- TiAlN$_{2}$(001) [P4/mmm] [rock salt (100)] on top of Cu(111) [Fm$\bar{3}$m], fit 4: r2SCAN+rVV10 work per unit area to separate the interface into two free surfaces 2.40 J/m^2, shortest interatomic distance across the interface 2.37 Å, contact potential difference (CPD) -3.27 eV
- Mo(110) [Im$\bar{3}$m] on top of LaBO$_{3}$(100) [Pnma]: r2SCAN+rVV10 (remark: this method failed a lab check: work of separation) work per unit area to separate the interface into two free surfaces 1.58 J/m^2
- La$_{2}$SiO$_{5}$(100) [P2$_{1}$/c] on top of MgI$_{2}$(0001) [P$\bar{3}$m1]: r2SCAN+rVV10 work per unit area to separate the interface into two free surfaces 0.295 J/m^2, shortest interatomic distance across the interface 3.34 Å, interfacial dipole 0.0956 eV
- HfO$_{2}$(100) [P4$_{2}$/nmc] on top of Ge$_{2}$ON$_{2}$(110) [Cmc2$_{1}$]: r2SCAN+rVV10 work per unit area to separate the interface into two free surfaces 2.15 J/m^2, shortest interatomic distance across the interface 1.78 Å, interfacial dipole -2.01 eV
- BP(111)A [F$\bar{4}$3m] on top of Al$_{5}$C$_{3}$N(0001) [P6$_{3}$/mmc], fit 2: r2SCAN+rVV10 work per unit area to separate the interface into two free surfaces 1.50 J/m^2, shortest interatomic distance across the interface 1.79 Å, interfacial dipole 1.47 eV
- CdSe(0001)A [P6$_{3}$mc] on top of SnSb$_{2}$Te$_{4}$(0001) [R$\bar{3}$m]: r2SCAN+rVV10 work per unit area to separate the interface into two free surfaces 0.355 J/m^2, shortest interatomic distance across the interface 3.19 Å, interfacial dipole 0.477 eV
- Fe(110) on HfN(110) (rock salt structure): r2SCAN+rVV10 reversible work per unit area to separate the interface into two free surfaces 3.85 J/m^2, work of adhesion (capped at twice the metal surface energy) 3.85 J/m^2, θ$_{c}$ 69 °, interfacial distance 2.14 Å
- Sb(0001) on WSi$_{2}$(101) (molybdenum disilicide structure): r2SCAN+rVV10 reversible work per unit area to separate the interface into two free surfaces 0.83 J/m^2, θ$_{c}$ 0 °, interfacial distance 2.14 Å
- Ir(111) on TaC(001) (rock salt structure): r2SCAN+rVV10 (remark: this method failed its lab check) reversible work per unit area to separate the interface into two free surfaces 3.76 J/m^2, work of adhesion (capped at twice the metal surface energy) 3.76 J/m^2, θ$_{c}$ 73 °
- R-3m Sb(0001) on F-43m ZnS(110): r2SCAN+rVV10 (remark: this method failed a lab check: work of separation) work per unit area to separate the interface into two free surfaces 0.32 J/m^2
- AlB$_{2}$(10$\bar{1}$1) [P6/mmm] on top of BaAgSb(11$\bar{2}$0) [P6$_{3}$/mmc]: r2SCAN+rVV10 (remark: this method failed a lab check: work of separation) work per unit area to separate the interface into two free surfaces 1.24 J/m^2
- NaCl(100) [Fm$\bar{3}$m] on top of Ba$_{2}$TiO$_{4}$(001) [P2$_{1}$/c]: r2SCAN+rVV10 work per unit area to separate the interface into two free surfaces 0.486 J/m^2, shortest interatomic distance across the interface 2.28 Å, interfacial dipole 1.33 eV
- AgAlSe$_{2}$(101) [I$\bar{4}$2d] on top of RuSe$_{2}$(100) [Pa$\bar{3}$]: r2SCAN+rVV10 work per unit area to separate the interface into two free surfaces 0.59 J/m^2, shortest interatomic distance across the interface 2.58 Å, interfacial dipole 0.12 eV
- ZnSnAs$_{2}$(110) [I$\bar{4}$2d] on top of Ge$_{3}$N$_{4}$(10$\bar{1}$0) [P31c]: r2SCAN+rVV10 work per unit area to separate the interface into two free surfaces 1.43 J/m^2, shortest interatomic distance across the interface 1.86 Å, interfacial dipole -0.27 eV
- Li$_{2}$Se(111) [Fm$\bar{3}$m] on top of Cd$_{2}$GeAs$_{4}$(100) [Pnma]: r2SCAN+rVV10 work per unit area to separate the interface into two free surfaces 0.38 J/m^2, shortest interatomic distance across the interface 2.51 Å, interfacial dipole -1.04 eV
- Hf(0001) [P6$_{3}$/mmc] on top of ZrO$_{2}$(101) [P4$_{2}$/nmc]: r2SCAN+rVV10 (remark: this method failed a lab check: work of separation) work per unit area to separate the interface into two free surfaces 2.36 J/m^2
- BaNiF$_{6}$(10$\bar{1}$0) [R$\bar{3}$m] on top of C(100) [Fd$\bar{3}$m]: r2SCAN+rVV10 work per unit area to separate the interface into two free surfaces 1.40 J/m^2, shortest interatomic distance across the interface 1.35 Å, interfacial dipole 1.75 eV
- Ga(010) on S-terminated Ti$_{2}$SC(0001) (211 MAX structure): r2SCAN+rVV10 reversible work per unit area to separate the interface into two free surfaces 1.53 J/m^2, work of adhesion (capped at twice the metal surface energy) 1.53 J/m^2, θ$_{c}$ 81 °, interfacial distance 2.16 Å
- Gd$_{2}$Ti$_{2}$O$_{7}$(100) [Fd$\bar{3}$m] on top of SrO(100) [Fm$\bar{3}$m]: r2SCAN+rVV10 work per unit area to separate the interface into two free surfaces 1.23 J/m^2, shortest interatomic distance across the interface 2.02 Å, interfacial dipole 3.39 eV
- Ca$_{2}$ZnN$_{2}$(001) [I4/mmm] on top of GaAs(100) [F$\bar{4}$3m]: r2SCAN+rVV10 work per unit area to separate the interface into two free surfaces 1.14 J/m^2, shortest interatomic distance across the interface 1.92 Å, interfacial dipole -2.89 eV
- Au(111) on V-terminated SrVO$_{3}$(001) (cubic perovskite structure): r2SCAN+rVV10 reversible work per unit area to separate the interface into two free surfaces 0.95 J/m^2, work of adhesion (capped at twice the metal surface energy) 0.95 J/m^2, θ$_{c}$ 103 °, interfacial distance 2.68 Å
- Ba$_{3}$GeO(010) [Pnma] on top of Nd$_{2}$O$_{2}$S(01$\bar{1}$1) [P$\bar{3}$m1]: r2SCAN+rVV10 work per unit area to separate the interface into two free surfaces 0.61 J/m^2, shortest interatomic distance across the interface 2.34 Å, interfacial dipole -0.66 eV
- I4/mmm Mn2Au(001) on Pm-3n Nb3Pt(100): r2SCAN+rVV10 work per unit area to separate the interface into two free surfaces 3.55 J/m^2, shortest interatomic distance across the interface 2.44 Å, contact potential difference (CPD) -0.520 eV
- CdZnTe$_{2}$(100) [P$\bar{4}$m2] [zincblende (110)] on top of Na$_{3}$As(0001) [P6$_{3}$/mmc]: r2SCAN+rVV10 work per unit area to separate the interface into two free surfaces 0.57 J/m^2, shortest interatomic distance across the interface 2.60 Å, interfacial dipole 1.63 eV